Simulation summary

Q: What does r²SCAN give for rhombohedral PrZnPO (at 600 K)?
A: The lattice thermal conductivity (a) is 5.3 W/(m K), the lattice thermal conductivity (b) is 5.3 W/(m K) and the lattice thermal conductivity (c) is 3.0 W/(m K).

Task: estimate the r2SCAN+rVV10 result for HgCd₃Te₄ in P4̄3m, no. 215 (at 300 K).
Answer: lattice thermal conductivity 1.2 W/(m K), isotopically pure lattice thermal conductivity 1.2 W/(m K), lattice thermal conductivity in 100 nm grains 0.90 W/(m K), lattice thermal diffusivity 1.0 mm²/s, isochoric heat capacity 1.17 MJ/(m³ K) and heat capacity weighted anharmonic linewidth percent of frequency 4.1

Task: estimate the r²SCAN result for Hf₃AlN in Cmcm, no. 63 (at 600 K) (remark: metallic, and in good metals electrons carry most of the heat; by r2SCAN, their part is 24 W/(m K) at 300 K; the lattice part leaves out scattering by electrons, so may be too high).
Answer: lattice thermal conductivity 8.8 W/(m K), isotopically pure lattice thermal conductivity 9.0 W/(m K), lattice thermal conductivity in 100 nm grains 6.1 W/(m K), lattice thermal diffusivity 3.7 mm²/s, isochoric heat capacity 2.40 MJ/(m³ K) and heat capacity weighted anharmonic linewidth percent of frequency 0.78

Q: What does r2SCAN+U give for BaCe2O4 in Pnma (at 300 K)?
A: The lattice thermal conductivity (a) is 1.9 W/(m K), the lattice thermal conductivity (b) is 4.1 W/(m K) and the lattice thermal conductivity (c) is 1.8 W/(m K).